Simulation summary

When Mn3Ta2Si (space group P63/mmc) is calculated with r²SCAN, the energy gain of noncollinear order over the lowest collinear state is 0.0 meV per magnetic atom, the frozen-geometry noncollinear (NCL) energy gain is 0.0 meV per magnetic atom, the energy gain of noncoplanar order over the lowest coplanar or collinear state is 0.0 meV per magnetic atom, the stabilisation energy of the lowest-energy order found (collinear or non-collinear) with respect to the candidate's own magnetic order is 0.0 meV per magnetic atom, the m_net per magnetic atom (spins free to rotate) is 0.00 μB and the magnetisation μ₀M with spins free to rotate is 0.00 T.